Simulation summary

optPBE-vdW run on Ni₈In₂Bi (space group P4/mmm) finished: density of states within about 0.4 eV of the Fermi level = 1.010 states/eV per atom
HSE run on monoclinic Ga₂O₃, lithium–titanium complex (LiGa–TiGa) finished: binding energy (positive if they attract) (Fermi level at the host's own trapped hole's level) = 0.00 eV, binding energy (positive if they attract) (Fermi level at mid-gap) = 1.29 eV, binding energy (positive if they attract) (Fermi level at the conduction band's bottom) = 0.63 eV, binding energy (positive if they attract) (between neutral defects) = 3.04 eV
r²SCAN run on Mg₃TiO₃N (space group P4/mmm) finished: energy of formation = -2.61 eV/atom
r2SCAN+rVV10 run on Sn₁₇.₉Ga₁₀.₅Hf₆.₇O₆₄.₉ glass (remark: a learned potential made the glass) finished: mean Born charge (Ga) = 3.11 e, mean Born charge (Hf) = 4.86 e, mean Born charge (O) = -2.14 e, mean Born charge (Sn) = 4.11 e
r2SCAN+rVV10 run on C₈H₆N₃NaO₂ (space group C2/c) finished: shear modulus = 7.5 GPa, Young's modulus = 19.8 GPa, Poisson ratio = 0.31, density = 1.68 g/cm³, hydrostatic bulk modulus = 16.9 GPa, universal anisotropy index = 3.5
r2SCAN+U run on MgCd₂PuO₆ (space group R3) finished: mean Bader basin volume (Mg) = 4.7 Å³, mean Bader basin volume (Cd) = 14.8 Å³, mean Bader basin volume (Pu) = 13.5 Å³, mean Bader basin volume (O) = 13.2 Å³
r²SCAN run on CuSn (space group Cmcm) finished: mean Bader charge (Cu) = -0.25 e, mean Bader charge (Sn) = 0.25 e
r²SCAN run on Sc₂MgNi₂ (space group P4/mbm) finished: quadrupole coupling size (Mg) = 9.23 MHz, highest NQR line (Mg) = 2.77 MHz, field gradient Vzz (Ni) = 3.54 ×10²¹ V/m², field gradient's asymmetry (Ni) = 0.58, quadrupole coupling size (Ni) = 13.9 MHz, highest NQR line (Ni) = 7.31 MHz